DFT results

Formula  Symmetry  Theory  Cell volume (Z = 2) [Å³]  Volume per atom [Å³]
tetragonal AgCuCdSnTe4  No. 82  MACE-MPA-0 (machine-learned potential)  528.8  33.05